Computed values

r2SCAN gives La2PtAg [P21/m] a unit cell volume (Z = 2) of 218.2 Å³.
PET-OMAD-S (machine-learned potential) predicts that trigonal Au4Ga3Pb3 [P3m1] has a unit cell volume (Z = 1) of 225.4 Å³ and a volume per atom of 22.54 Å³.
rVV10 predicts that hexagonal WC [P-6m2] has a cell volume of 21.52 Å³ and a number of formula units Z of 1.
MACE-MPA-0 (machine-learned potential) predicts that 4H-GeC [P63mc] has a unit-cell volume of 99.08 Å³ and a number of atoms in the cell of 8.